First-principles data

orthorhombic BaY2Se4 [#63]; r2SCAN+rVV10; E_above_hull: 27 meV/atom; E_coh: 5.40 eV/atom; density: 5.20 g/cm³ [lab value: BaY2Se4 (CaFe2O4 type, Pnma): density 5.23 g/cm³ (pycnometric)]
rhombohedral Ga6BAs7 [#160], cell parameters taken from Al6BAs7; revPBE0; computed VBM–CBM gap: 1.24 eV
orthorhombic Cs2KTiF6 [#71]; HSE06 hybrid DFT; max. abs. magnetic moment per Ti atom (within atomic spheres): 0.72 μB
orthorhombic ZrTaGa [#46]; r2SCAN meta-GGA; atomic volume: 18.4 Å^3/atom
orthorhombic ScCoSi2 [#63]; r2SCAN meta-GGA; reflectance at a wavelength of 450 nm: 48 %; reflectance at a wavelength of 550 nm: 46 %; reflectance at a wavelength of 633 nm: 52 %; reflectance at a wavelength of 650 nm: 54 %
BaCu(PO4)F [P212121], (010) surface, ending in half a plane of O over half a plane of O, Cu, O, P, F, BaO, BaO, F, P, O, Cu, 2 O, 2 O and Cu; r2SCAN meta-GGA; O surface-atom displacement along the outward normal, referenced to the slab center: -0.41 Å
monoclinic ordered In0.75Al0.25N [#8], (2 0 -1) surface, In-terminated, with N beneath; r2SCAN meta-GGA; averaged surface energy E_surf: 1.95 J m⁻²; directionally averaged mean tensile surface stress f: 0.5 N/m
tetragonal Mg5Pd2AuIn2 [#127]; r2SCAN meta-GGA; atomic volume: 19.7 Å^3/atom
trigonal BaAu2Zn2In [#164]; r2SCAN meta-GGA; bulk elastic modulus: 66 GPa
chalcopyrite MgSnSb2, substitutional Al on the Sn site, in the growth environment that most promotes this defect; r2SCAN+rVV10 with HSE06 band edges; E_form (E_F at midgap): 0.23 eV
monoclinic Rb2Mg3F8 [#12]; r2SCAN meta-GGA; density of states effective mass for electrons: 0.58 m0; effective DOS N_c (T = 300 K): 1.1e+19 cm⁻³; energy distance from the lowest conduction band to the next: 2.42 eV; effective mass of holes: 19 m0; valence band DOS mass: 20 m0; hole effective density of states (Nv) at 300 K: 2.3e+21 cm⁻³
monoclinic ZnCoF5 [#14]; r2SCAN+U; density of states effective mass for electrons: 33 m0; effective DOS N_c (T = 300 K): 4.7e+21 cm⁻³; energy separation to the next conduction band of the same spin: 0.00 eV; effective mass of holes: 12 m0; valence band DOS mass: 13 m0; hole effective density of states (Nv) at 300 K: 1.2e+21 cm⁻³
beta-manganese(IV) oxide [#136], transition: Néel; r2SCAN+U fit to orders; Curie-Weiss temperature from energy mapping: -178 K [lab value: Curie-Weiss temperature -783 K (β (rutile), single crystal, Curie-Weiss fit above the Néel temperature, magnetic susceptibility)]
monoclinic ordered CsBa0.5Sr0.5Br3 [#14]; an estimate of Ce³⁺'s light (r2SCAN+U ΔSCF and a learned potential's force constants); estimated Stokes shift of the Ce³⁺ emission: 0.14 eV; estimated spectral width of each of the two luminescence bands of trivalent cerium at 300 K: 141 meV
tetragonal Fe4Pt [#87], double counting: fixed, kelvin: 600; r2SCAN+DMFT at 600 K with a fixed double counting, paramagnetic; paramagnetic DMFT band gap: 0.0 eV
Pt5Cu [Cmmm], (010) surface, 11.6 Å film; PET-OMat-S (machine-learned potential); surface energy σ: 1.83 J m⁻²
orthorhombic Ta2CuAu [#25]; r2SCAN meta-GGA; unscreened Drude plasma frequency ħω_p: 4.28 eV; minimum unscreened plasma energy over polarizations: 3.44 eV; energy of the lowest-lying plasmon: 16.44 eV; solar-weighted absorptance of an optically thick sample: 45 %; visible transmittance T_vis at a film thickness of 10 nm: 18 %; width of the energy range where the principal components of Re ε differ in sign: 0.00 eV
BaLaO [P4/nmm]; r2SCAN+rVV10 (remark: the magnetic order is undecided); net spin moment: 0.23 μB/atom
rhombohedral Ru2O3F3 [#148]; r2SCAN meta-GGA; m_e* in the ab plane: 0.99 m0; electron effective mass along c: 1.6 m0
monoclinic NiFeS4 [#14]; r2SCAN meta-GGA; frequency of the highest phonon mode: 472 1/cm; mean vibrational frequency: 285 1/cm; Debye temperature from the mean lattice vibrational frequency: 546 K; maximum phonon gap width Δω_max: 27 1/cm; zero-point vibrational energy (ZPVE): 52.9 meV/atom; specific heat at constant volume at 298 K: 0.523 J/g·K
trigonal ScAlTeO6 [#163]; r2SCAN meta-GGA; frequency of the highest phonon mode: 799 1/cm; highest LO phonon frequency at Γ: 799 1/cm; mean vibrational frequency: 435 1/cm; Debye temperature from the mean lattice vibrational frequency: 834 K; maximum phonon gap width Δω_max: 38 1/cm; zero-point vibrational energy (ZPVE): 80.9 meV/atom
orthorhombic CuAu5 [#38]; r2SCAN meta-GGA; N_3d(E_F) of Cu in states/(eV·Cu atom): 0.099; N_5d(E_F) of Au in states/(eV·Au atom): 0.083
monoclinic potassium hexabromoiridate (K2IrBr6) [#12]; r2SCAN meta-GGA; energy span of the magnon dispersion: 167 meV
Cs2LiLaAt6 [Fm-3m]; r2SCAN+rVV10 shifted to the HSE06 gap; optical absorption edge at 10 μm⁻¹ (direct transitions only): 3.98 eV; absorption coefficient at 589 nm from direct transitions: 0.00 per μm; ideal PCE at 0.5 μm absorber thickness (direct transitions only): 0.7 %